Simulation summary

ordered GaSb0.25P0.75 in P-43m, #215, bands: hse06, direction: fastest, kelvin: 300, field: 100, length: 50, mass: 0.27; ensemble Monte Carlo (on r2SCAN's valleys corrected by HSE06, with an input set by hand) (remark: with an input chosen by hand); electron vd,max 0.92 10⁷ cm/s; electron drift velocity vd at E = 100 kV/cm 0.79 10⁷ cm/s; average electron transit velocity for the first 50 nm traveled in a 100 kV/cm field 1.15 10⁷ cm/s
RbKSi6As6 in Pm, #6, bands: hse06, direction: fastest, kelvin: 300, field: 100, length: 50; ensemble Monte Carlo (on r2SCAN's valleys corrected by HSE06) (remark: with couplings borrowed from higher states); electron vd,max 1.14 10⁷ cm/s; field E at which electron vd reaches 90% of v_max 61 kV/cm; electron drift velocity vd at E = 100 kV/cm 1.14 10⁷ cm/s; mean electron energy ⟨E⟩ (F = 100 kV/cm) 0.141 eV; average electron transit velocity for the first 50 nm traveled in a 100 kV/cm field 1.25 10⁷ cm/s; electron mobility parallel to the electric field (Monte Carlo) 300 cm² V⁻¹ s⁻¹
Cu2CdSiSe4 in P-42m, #111; ensemble Monte Carlo (on r2SCAN's valleys corrected by HSE06); electron vd,max 1.09 10⁷ cm/s; field E at which electron vd reaches 90% of v_max 29 kV/cm; electron mobility parallel to the electric field (Monte Carlo) 470 cm² V⁻¹ s⁻¹; average electron transit velocity for the first 50 nm traveled in a 100 kV/cm field 1.83 10⁷ cm/s
Ag2CdSiSe3S in Cm, #8, bands: hse06, direction: fastest, kelvin: 300, field: 100, length: 50, deformation: 1.5; ensemble Monte Carlo (on r2SCAN's valleys corrected by HSE06, with an input set by hand) (remark: with an input chosen by hand, with imaginary phonons left out); electron vd,max 1.526 10⁷ cm/s; field E at which electron vd reaches 90% of v_max 26 kV/cm; field strength at which the electron drift velocity vd peaks 35 kV/cm; electron drift velocity reduction from E_peak to 2E_peak 27 %; electron drift velocity vd at E = 100 kV/cm 0.90 10⁷ cm/s; mean electron energy ⟨E⟩ (F = 100 kV/cm) 0.691 eV
AgGa3As2S2 in P-4m2, bands: hse06, direction: fastest, kelvin: 300, field: 100, length: 50; ensemble Monte Carlo (on r2SCAN's valleys corrected by HSE06); electron vd,max 1.94 10⁷ cm/s; field E at which electron vd reaches 90% of v_max 13 kV/cm; field strength at which the electron drift velocity vd peaks 17 kV/cm; electron drift velocity reduction from E_peak to 2E_peak 29 %; electron drift velocity vd at E = 100 kV/cm 0.84 10⁷ cm/s; mean electron energy ⟨E⟩ (F = 100 kV/cm) 0.646 eV
Ga2Se5 in I4/m, bands: hse06, direction: fastest, kelvin: 300, field: 100, length: 50; ensemble Monte Carlo (on r2SCAN's valleys corrected by HSE06) (remark: with couplings borrowed from higher states); electron vd,max 0.48 10⁷ cm/s; field E at which electron vd reaches 90% of v_max 49 kV/cm; electron drift velocity reduction from E_peak to 2E_peak 2 %; electron drift velocity vd at E = 100 kV/cm 0.49 10⁷ cm/s; mean electron energy ⟨E⟩ (F = 100 kV/cm) 0.103 eV; average electron transit velocity for the first 50 nm traveled in a 100 kV/cm field 0.51 10⁷ cm/s